Calculated properties

Crystal	Space group	Method	Theoretical electronic band gap [eV]
tetragonal AgCuCdSiTe<sub>4</sub>	I-4	HSE06 with spin-orbit coupling	0.9